First-principles data

* cubic BaS [Fm-3m], cell parameters taken from SrS: GGA-PBEsol ν_VRH 0.360